Calculated properties

Nd4Ni3O8 (105) surface [I4/mmm], outermost layer O, subsurface Nd, from the bulk band edges by r2SCAN+U (remark: 4f levels left out) → surface electron affinity (EA) 3.3 eV
Sr3SnS4 (100) surface [I4/mmm], outermost layer Sr3SnS4, subsurface Sr3SnS4 by r2SCAN+rVV10 → vertical relaxation of surface strontium (negative towards the centre of the slab) -0.02 Å, vertical relaxation of surface tin (negative towards the centre of the slab) -0.08 Å
ScNi6Ge4 [R-3m] by r²SCAN (remark: the magnetic order is undecided) → magnetic moment per atom 0.1 μB per atom
UCo2Ni2In [P-4m2] by SevenNet-0 (machine-learned potential) → compression modulus 157 GPa
Ti2W [I4/mmm], +3% biaxial strain parallel to (001) by HISS → lowest optical phonon frequency at Γ (imaginary shown as negative) 72.57 cm⁻¹
melt-quenched amorphous In0.46Sn0.24Zn0.2Ga0.1O1.52 by r2SCAN+rVV10 (remark: a learned potential made the glass) → Cahill-Pohl lower limit to the thermal conductivity at 300 K 0.90 W m-1 K-1, Cahill-Pohl lower limit to the thermal conductivity at high T 1.0 W m-1 K-1, longitudinal sound velocity 4.98 km/s, vT 2.47 km/s
C9H13NO4 [Cc] by r2SCAN+rVV10 → heat of formation -0.4 eV/atom
matlockite-type bismuth oxyiodide by r2SCAN+D3 → heat of formation -1.1 eV/atom
an amorphous solid of 62.5% Al2O3, 37.5% P2O5 by moles by r2SCAN+rVV10 (remark: a learned potential made the glass) → mean Born effective charge of aluminum 2.81 e, mean Born effective charge of oxygen -1.63 e, mean Born effective charge of phosphorus 3.48 e
cobaltite (cobalt sulfarsenide), (010) face, outermost layer S, subsurface Co, from the bulk band edges by HSE → surface IP 6.0 eV
Sb3O2F5 [P2/c] by r2SCAN+rVV10 → shortest Sb–F bond length 1.95 Å, shortest Sb–O bond length 1.97 Å
LiBiTiO4 [P2_1/c] by r2SCAN+rVV10 → D_calc 6.36 g/cc, E_hull (compound itself excluded from the hull) 48 meV per atom, cohesion energy 5.34 eV/atom